Compound & Symmetry & System & Theory & Result \\
\hline
InGa$_{3}$Se$_{4}$ & P2$_{1}$/m, monoclinic & free-standing 2D crystal, layer count 1 & r²SCAN+D3(BJ) & cleavage energy 0.26 J m-2 \\
As$_{2}$Se$_{3}$ (arsenic triselenide) & R$\bar{3}$m, rhombohedral & - & r2SCAN & net magnetic moment μ 0.00 Bohr magnetons per atom \\
TaVMoC2 & R3m & - & r2SCAN & minimum optical phonon frequency ω$_{min}$ at the Γ point (imaginary modes negative) 107.5 cm-1 \\
ThCl$_{2}$ (thorium dichloride) & P$\bar{3}$m1, trigonal & - & r²SCAN+rVV10 & density ρ 6.49 g/cm^3; energy above the convex hull of competing phases 35 meV/atom; cohesive energy (E$_{coh}$) 5.11 eV per atom; DOS at E$_{F}$ 0.43 per eV per atom \\
KWO$_{2}$N & Pma2, orthorhombic & - & r²SCAN+rVV10 & E$_{form}$ -1.75 eV per atom \\
TiTaNb$_{2}$C$_{4}$ & P4/mmm, tetragonal & - & MACE-MPA-0 (machine-learned potential) & E$_{form}$ -0.68 eV per atom \\
W$_{2}$Se$_{3}$S & Cm, monoclinic & free-standing 2D crystal, number of layers: 2 & SevenNet-0+D3(BJ) (machine-learned potential) & cleavage energy 0.54 J m-2 \\
PbCdS2 & P4/mmm & at 3 GPa & PBE & ΔV/V -4.553 % \\